First-principles data

formula & symmetry & method & remark & result \\
\hline
MnAgGa2Te4 & No. 121 & LDA & another spin order may be lower & magnetic moment 4.12 μB/formula unit \\
Nb6SbTe & No. 200 & r2SCAN & - & total spin moment per formula unit 0.00 μB \\
HfCu2P2 & No. 164 & r2SCAN & - & magnetic moment per formula unit 0.00 μB \\
CrMnF6 & R-3 & HSE06 & other calculations of this phase find no net moment & net moment per formula unit 1.00 μB \\
MgNiFe4O8 & No. 160 & PBE+U & - & magnetic moment per formula unit 12.00 μB \\
cotunnite-type MnF2 & Pnma & vdW-DF2 & not the ground state & total spin moment 5.00 μB/formula unit \\
barium iron niobate & No. 225 & BLYP & not the ground state & total spin moment 5.0 μB/formula unit \\
Fe6Sn3SiGe2 & No. 156 & LAK & another spin order may be lower & net magnetic moment 13.84 μB/formula unit \\
RbLiBe2As2 & No. 164 & r2SCAN & - & magnetic moment per formula unit 0.00 μB \\
LiNb2O4 & No. 51 & r2SCAN & the magnetic order is undecided & magnetic moment per formula unit 0.00 μB \\
CaY5Cu2Zn2 & No. 123 & r2SCAN & - & magnetic moment 1.05 μB per formula unit \\
CuV2Se4 & Fd-3m & r2SCAN & - & total spin moment per formula unit 3.13 μB \\
HfVSe3Te & No. 156 & rVV10+SOC & another spin order may be lower & total spin moment 1.17 μB per formula unit \\
CrPd4 & No. 87 & r2SCAN & not the ground state & total spin moment per formula unit 3.51 μB \\
LaCo2AlO5 & P21/c & r2SCAN+U & the magnetic order is undecided & net moment 0.00 μB/formula unit \\
LiOsF6 & No. 148 & DD-PBE0 & other calculations of this phase find no net moment & magnetic moment 3.00 μB per formula unit \\
CuCrHfSe4 & Imma & r2SCAN & - & magnetic moment per formula unit 0.00 μB \\
GdPt3Cd4 & No. 71 & r2SCAN & the magnetic order is undecided & M_tot per f.u. 7.27 μB \\
K2Li2PuS4 & No. 12 & r2SCAN & - & magnetic moment per formula unit 0.00 μB \\
MgBe(SO4)2 & C2 & r2SCAN & - & magnetic moment 0.00 μB/formula unit \\
Ti5B9C & No. 38 & r2SCAN & - & total magnetic moment per formula unit 0.00 μB \\
Hg2AsCl2 & No. 12 & PBE & - & magnetic moment 0.00 μB per formula unit \\
silica & No. 87 & r2SCAN & - & net magnetic moment 0.00 μB per formula unit \\
Sr2LaN2 & No. 166 & r2SCAN+rVV10 & - & total spin moment 0.00 μB per formula unit \\
VNb2WSe8 & No. 25 & OFR2 & doubtful; another spin order may be lower & magnetic moment 2.11 μB/formula unit \\
LiMgIrSn & No. 216 & r2SCAN+rVV10 & - & magnetic moment 0.00 μB per formula unit \\
KEuSiSe4 & No. 11 & r2SCAN+rVV10 & - & M_tot per f.u. 0.00 μB \\
Rh2Si & Pnma & HSEsol & - & total magnetic moment 0.34 μB per formula unit \\
ZrTa2Fe3 & P4/mmm & PBEsol & - & magnetic moment 1.93 μB/formula unit \\
AuMnO2 & C2/m & HSE06 & not the ground state & magnetic moment per formula unit 4.0 μB \\
L12 Ni3Fe & Pm-3m & LDA & - & M_tot per f.u. 4.62 μB \\
K4(O2)6Br & No. 204 & r2SCAN & - & magnetic moment 1.00 μB/formula unit \\